Computed values

PBEsol run on MgZnO2 (R3m), +1.5% biaxial strain in the (0001) plane, other dimensions held finished: minimum optical phonon frequency ω_min at the Γ point (imaginary modes negative) = 120.2 1/cm
PBEsol run on InGaAl2N4 (I-4) finished: minimum optical phonon frequency ω_min at the Γ point (imaginary modes negative) = 175.2 1/cm, κl,avg (300 K) = 58.76 W/mK, phonon thermal conductivity perpendicular to the c-axis at 300 K = 60.45 W/mK, average lattice thermal conductivity of the isotopically pure crystal at 300 K = 60.01 W/mK
PBEsol run on half-Heusler TiPtGe finished: minimum optical phonon frequency ω_min at the Γ point (imaginary modes negative) = 198.3 1/cm, κl,avg (300 K) = 27.40 W/mK, average lattice thermal conductivity of the isotopically pure crystal at 300 K = 28.23 W/mK
EAM (force field) run on cubic Laves phase ZrMo2 finished: minimum optical phonon frequency ω_min at the Γ point (imaginary modes negative) = 124.5 1/cm
PBEsol run on NiAs-type NiBi finished: minimum optical phonon frequency ω_min at the Γ point (imaginary modes negative) = 96.27 1/cm
PBE run on NbCo2Ti (P4/mmm) finished: minimum optical phonon frequency ω_min at the Γ point (imaginary modes negative) = 130.8 1/cm
SevenNet-0 (machine-learned potential) run on W3Nb2 (I4/mmm) finished: minimum optical phonon frequency ω_min at the Γ point (imaginary modes negative) = 42.39 1/cm
PBEsol run on Ba2N (R-3m), (0001) in-plane biaxial strain of +1% finished: minimum optical phonon frequency ω_min at the Γ point (imaginary modes negative) = 59.69 1/cm
PBEsol run on hexagonal MoP, (0001) plane strained biaxially by +2.4%, remaining dimensions unchanged finished: minimum optical phonon frequency ω_min at the Γ point (imaginary modes negative) = 373.0 1/cm
PBEsol run on TaNbSi4 (P4/mmm) finished: minimum optical phonon frequency ω_min at the Γ point (imaginary modes negative) = 156.9 1/cm, ρph(300 K) in the ab plane = 9.956 uOhm cm, c-axis ρe-ph at 300 K = 12.68 uOhm cm, λe-ph = 0.283, electronic mean free path at T = 300 K = 12.38 nm
PBEsol run on InAl2PAs2 (P3m1), -0.75% uniaxial strain along [1-100] finished: minimum optical phonon frequency ω_min at the Γ point (imaginary modes negative) = 46.61 1/cm, κl,avg (300 K) = 17.00 W/mK, phonon thermal conductivity perpendicular to the c-axis at 300 K = 20.25 W/mK, κL along the c axis at 300 K = 10.50 W/mK, average lattice thermal conductivity of the isotopically pure crystal at 300 K = 17.02 W/mK
PBEsol run on Al4P3N (R3m) finished: minimum optical phonon frequency ω_min at the Γ point (imaginary modes negative) = 78.28 1/cm
r2SCAN run on TiNbMoRu (F-43m) finished: minimum optical phonon frequency ω_min at the Γ point (imaginary modes negative) = 199.3 1/cm, λe-ph = 0.531, electronic mean free path at T = 300 K = 5.811 nm
PBE run on SrSi2 (P6/mmm) finished: minimum optical phonon frequency ω_min at the Γ point (imaginary modes negative) = -63.21 1/cm
PBEsol run on ScInAl2N4 (R3m) finished: minimum optical phonon frequency ω_min at the Γ point (imaginary modes negative) = 122.5 1/cm, ε∞ (isotropic average) = 7.530, κl,avg (300 K) = 8.911 W/mK, phonon thermal conductivity perpendicular to the c-axis at 300 K = 10.53 W/mK, average lattice thermal conductivity of the isotopically pure crystal at 300 K = 8.917 W/mK, orientationally averaged refractive index in the long-wavelength limit = 2.744
PET-OMAD-S (machine-learned potential) run on SbB3N4 (P-43m) finished: minimum optical phonon frequency ω_min at the Γ point (imaginary modes negative) = -78.60 1/cm
LDA run on CsSnAs (P63mc) finished: minimum optical phonon frequency ω_min at the Γ point (imaginary modes negative) = 37.13 1/cm
PBEsol run on Mo2NbCN2 (P3m1) finished: minimum optical phonon frequency ω_min at the Γ point (imaginary modes negative) = 159.2 1/cm, ρph(300 K) in the ab plane = 23.97 uOhm cm, c-axis ρe-ph at 300 K = 34.16 uOhm cm, λe-ph = 0.544, electronic mean free path at T = 300 K = 6.318 nm
r2SCAN run on TiNbCN (P4/mmm) finished: minimum optical phonon frequency ω_min at the Γ point (imaginary modes negative) = 237.7 1/cm
PBEsol run on Li2O (Fm-3m), -1% biaxial strain in the (001) plane finished: minimum optical phonon frequency ω_min at the Γ point (imaginary modes negative) = 461.0 1/cm, κl,avg (300 K) = 22.52 W/mK, phonon thermal conductivity perpendicular to the c-axis at 300 K = 22.31 W/mK, κL along the c axis at 300 K = 22.94 W/mK, average lattice thermal conductivity of the isotopically pure crystal at 300 K = 23.32 W/mK
LDA run on ordered Mg0.5Zn0.5Se (P3m1) finished: minimum optical phonon frequency ω_min at the Γ point (imaginary modes negative) = 51.24 1/cm
PBEsol run on vacancy-ordered double perovskite Rb2SnCl6 finished: minimum optical phonon frequency ω_min at the Γ point (imaginary modes negative) = 18.75 1/cm
GFN1-xTB (tight binding) run on InGaAlP3 (Imm2) finished: minimum optical phonon frequency ω_min at the Γ point (imaginary modes negative) = 66.52 1/cm
PBEsol run on VFeSb (F-43m), at 8 gigapascals finished: minimum optical phonon frequency ω_min at the Γ point (imaginary modes negative) = 242.6 1/cm, κl,avg (300 K) = 30.65 W/mK, average lattice thermal conductivity of the isotopically pure crystal at 300 K = 31.09 W/mK [observed: VFeSb (half-Heusler, F-43m) at ambient pressure: thermal conductivity = 13 W/(m K) (298 K)]